Simulation summary

Task: estimate the at 0 K, r2SCAN result for InAsS4 (I-4).
Answer: largest clamped Pockels coefficient r 8.01 pm/V, largest clamped n³r over the permittivity along the field 11.72 pm/V and clamped n³r in the best direction 96.3 pm/V